Computed values

When a (100) slab of CsCl-type ScAu (outermost layer Sc, subsurface Au) is calculated with r²SCAN, the E_vac − E_F is 3.60 eV.
When Mg3La on BP(001) is calculated with r2SCAN with HSE06 band edges (remark: this method failed its lab check), the n-type Schottky barrier is 0.88 eV and the p-type Schottky barrier is 1.07 eV.
When monoclinic K2Li2NpS4 [C2/m] is calculated with HSE06, the computed smallest valence-to-conduction band separation at the same k-point is 2.66 eV.
We ran r²SCAN on a potassium substitutional on rubidium in tetragonal Cs4RbCuO2Se [P4/mmm] (site fraction 1/4) and found that its a-axis lattice constant is 5.909 Å, its c-axis lattice parameter is 9.018 Å, its average of the 2 shortest interatomic distances from the doping site is 2.626 Å and its relative variation of the volume per atom is -0.508 %.
We ran r²SCAN on CaPdCu2Ga4 [R-3m] and found that its calcium 3d density of states at the Fermi energy per eV per calcium atom is 0.31, its palladium 4d density of states at the Fermi energy per eV per palladium atom is 0.24, its copper 3d density of states at the Fermi energy per eV per copper atom is 0.094, its gallium 4s density of states at the Fermi energy per eV per gallium atom is 0.043 and its gallium 4p density of states at the Fermi energy per eV per gallium atom is 0.35.
When monoclinic Nb2MoS6 [C2/m] is calculated with r2SCAN+rVV10, the electronic DOS at the Fermi energy is 0.30 per eV per atom.
We ran r²SCAN on orthorhombic Rb2S3 [Cmc21] and found that its non-SOC r2SCAN band gap is 1.61 eV.
When Sc5ZrIn6 [Immm] is calculated with r²SCAN, the number of electrons in occupied 5p states per In atom is 2.4 and the E_F-referenced center of mass of the occupied In 5p partial DOS is -2.63 eV.
We ran r2SCAN+rVV10 on cubic RbBr(110) grown on orthorhombic ScAlN2(110) [wurtzite (10-10)], fit 2 and found that its work of separation is 0.764 J m-2, its minimum interfacial distance is 2.74 Å and its interface dipole (ID) is -0.517 eV.
When rhombohedral LiTl2Np3O12 [R-3m] is calculated with r²SCAN, the formation enthalpy is -2.32 eV per atom.
We ran r2SCAN+rVV10 on Pm-3m LaPd3(100) on R-3m AgInO2(01-12) (remark: this method failed a lab check: work of separation) and found that its work of separation is 1.80 J m-2.
We ran mBJ on rhombohedral KInC2O6 [R-3] and found that its onset of the high-absorption region (α ≥ 10/μm) is 6.852 eV, its power reflection coefficient at 589 nm is 4.134 %, its real refractive index (589 nm) is 1.510, its extinction coefficient at 589 nm is 0.000, its real refractive index (193 nm) is 1.743 and its extinction coefficient at 193 nm is 0.012.